triclinic C₁₁H₁₂ClFN₂O₂ (P-1); r2SCAN+rVV10; me*: 6.30 m_0